DFT results

## MnSe [P6$_{3}$/mmc]
DFT-PBEsol results
remark: not the ground state
volume of the unit cell: 69.06 Å³
number of formula units Z: 2

## Na$_{2}$MgCl$_{4}$ [Pbam]
r²SCAN+rVV10 results
volume of the unit cell: 303.9 Å³
number of formula units Z: 2